crystal	symmetry	system	method	remark	result
CsCaP3O9	Pnma, orthorhombic	absolute temperature 300 K	DFT-r2SCAN	-	median group velocity of heat-carrying phonons 2.1 km/s
Fe2Ru2Ir5	C2/m, monoclinic	-	DFT-r2SCAN	-	V_zz at the Fe nucleus -0.90 ×10²¹ V/m²; asymmetry parameter of the electric field gradient at Fe 0.19; V_zz at the Ru nucleus 0.65 ×10²¹ V/m²; asymmetry parameter of the electric field gradient at Ru 0.51; size of the Ru NMR quadrupolar coupling C_Q 7.20 MHz; highest zero-field quadrupole resonance frequency of the Ru nuclei 2.06 MHz
PaPt5	F-43m, cubic	(110) surface plane, terminated by 2 Pt over PaPt3	DFT-r2SCAN	-	work function 4.93 eV
LiCe(CN2)2	P2_1/m, monoclinic	-	DFT-r2SCAN	-	energy above hull (E_hull) 0.0 meV/atom; cohesion energy 5.84 eV/atom; calculated density 3.77 g/cm³
YThPt6	P4/mmm, tetragonal	-	DFT-r2SCAN	-	V/N 17.9 Å^3/atom
BaAgScTe2Se	Cmcm	Te vacancy	r2SCAN+rVV10 with HSE06 band edges	further charges may be stable; By its imaginary polar vibration the perfect crystal would distort at 0 K, and these numbers are for the undistorted form	number of unpaired electrons per defect of charge +2 0.00; number of unpaired electrons per defect of charge +1 1; number of unpaired electrons per defect of charge 0 0.00
Mg14CuZn	P-6m2, hexagonal	-	DFT-r2SCAN	-	n(Cu 3d) per atom summed over filled states 9.9; centre of gravity of the occupied Cu 3d states with respect to the Fermi energy -2.85 eV; n(Zn 3d) per atom summed over filled states 10; centre of gravity of the occupied Zn 3d states with respect to the Fermi energy -7.41 eV
Mg3In2Sn	Cmmm, orthorhombic	-	DFT-r2SCAN	-	V_zz at the In nucleus -1.35 ×10²¹ V/m²; asymmetry parameter of the electric field gradient at In 0.39; size of the In NMR quadrupolar coupling C_Q 25.3 MHz; highest zero-field quadrupole resonance frequency of the In nuclei 4.16 MHz; V_zz at the Sn nucleus 6.11 ×10²¹ V/m²; asymmetry parameter of the electric field gradient at Sn 0.37
B4NP3	P3m1, trigonal	-	MACE-MPA-0 (machine-learned potential)	-	wavenumber of the lowest-lying optical phonon at the Brillouin zone centre (negative if imaginary) 145.9 cm^-1
Pb3O4	Pbam, orthorhombic	-	DFT-r2SCAN	-	compression modulus 43 GPa
C4H13Na5O16P2	C2/c, monoclinic	-	DFT-r2SCAN	-	r2SCAN band gap without spin-orbit coupling 5.63 eV
Y2Ru	I4/mmm	-	r2SCAN+rVV10	-	mean Bader effective charge Q_B of Y 1.18 e; mean Bader effective charge Q_B of Ru -2.35 e
NiCr5S8	P-1, triclinic	-	DFT-r2SCAN	-	C44 54.9 GPa; C55 50.2 GPa; C66 51.2 GPa; C14 4.3 GPa; C15 5.0 GPa; C16 5.5 GPa
Ni5Pt2Zn2	P-1, triclinic	-	DFT-r2SCAN	-	average Bader volume of Ni 10.9 Å³; average Bader volume of Pt 17.2 Å³; average Bader volume of Zn 10.7 Å³
C40H26Br2	C2, monoclinic	-	DFT-HSE06	-	calculated E_g 3.05 eV
CdIn6As4Se4	F-43m, cubic	temperature: 600, bands: hse06, carriers: holes, doping: 19	perturbation theory (r2SCAN)	-	clamped-ion permittivity ε_∞ used for AMSET transport calculations 10.1
C13H21NO2S2	P2_1, monoclinic	-	r2SCAN+rVV10	-	energy above hull (E_hull) 146 meV/atom; cohesion energy 4.44 eV/atom; calculated density 1.38 g/cm³
RbI3	Pnma	-	r2SCAN+rVV10	-	C11 20.3 GPa; C12 6.7 GPa; C13 11.1 GPa; C22 18.6 GPa; C23 7.5 GPa; C33 16.5 GPa
LaIrAs2	Cmcm, orthorhombic	-	DFT-r2SCAN	-	minimum Ir–As interatomic distance 2.46 angstrom; minimum La–As interatomic distance 3.18 angstrom
SrSn2Te4	Cmcm	-	r2SCAN+rVV10	-	average Bader volume of Sr 20.3 Å³; average Bader volume of Sn 25.0 Å³; average Bader volume of Te 40.9 Å³
TiV4Ru5	P4/mmm, tetragonal	-	DFT-r2SCAN	-	real part of the relative permittivity at 633 nm 11; imaginary permittivity ε″ at 633 nm 35
C12H9Br3N2Zn	P-1, triclinic	-	r2SCAN+rVV10	-	mean Bader effective charge Q_B of N -1.35 e; mean Bader effective charge Q_B of H 0.10 e; mean Bader effective charge Q_B of Zn 1.10 e; mean Bader effective charge Q_B of C 0.16 e; mean Bader effective charge Q_B of Br -0.43 e
In6WO12	R-3	+0.8% biaxial strain in the (10-10) plane	DFT-HSE06	-	calculated min. direct gap 3.717 eV; E_strained − E_unstrained 1.113 meV/atom; average in-plane stress (tensile positive) 2.047 GPa
ordered WSe0.5S1.5	P-6m2, hexagonal	-	HSE06 + spin-orbit coupling	-	electrical conductivity per relaxation time σ/τ of the undoped material at 600 K 0.00012 ×10¹⁸ per Ω m s; electrical conductivity per relaxation time σ/τ of the undoped material at 900 K 0.0078 ×10¹⁸ per Ω m s